| crystal | symmetry | method | result |
|---|---|---|---|
| tetragonal BiBa2Cs2Sb | #115 | PET-MAD-S 1.6 (machine-learned potential) | unit cell volume (12 atoms) 645.0 Å³ |
| hexagonal BeCa2As2 | #187 | r²SCAN+rVV10 | unit cell volume (5 atoms) 110.5 Å³; volume per atom 22.11 Å³ |
| NaPa(AsO4)2 | I-4m2 | r2SCAN | unit cell volume (24 atoms) 312.5 Å³ |
| rhombohedral Bi | - | LDA | unit cell volume (hexagonal axes, 6 atoms) 200.9 Å³; volume per atom 33.49 Å³ |
| PtPdGe2 | Pmn21 | SevenNet-0 (machine-learned potential) | unit cell volume (Z = 2) 133.6 Å³ |
| ZrTaCo2 | Pmmn | PBEsol | unit cell volume 117.9 Å³; number of formula units Z 2 |
| RePd2Co | I4/mmm | r2SCAN | unit cell volume (8 atoms) 107.5 Å³; volume per atom 13.44 Å³ |
| gamma-Ge3N4 | - | r2SCAN | unit cell volume (56 atoms) 556.2 Å³; volume per atom 9.933 Å³ |
| tetragonal CoLaSi | #129 | PBE | unit cell volume 120.5 Å³; number of atoms in the cell 6; volume per atom 20.08 Å³ |
| rhombohedral AlCuP2S6 | #146 | HSE06+D3 | unit cell volume (hexagonal axes) 564.6 Å³; number of formula units Z 3 |
| trigonal Te | - | LDA | unit cell volume (3 atoms) 93.14 Å³ |
| Ti4W2O | Fd-3m | r2SCAN | unit cell volume 1626 Å³; number of atoms in the cell 112 |